Computed values

[DFT-r2SCAN] Y3Si5 on Si(110), with segregated Ca: interface energy E_int = 0.44 J/m2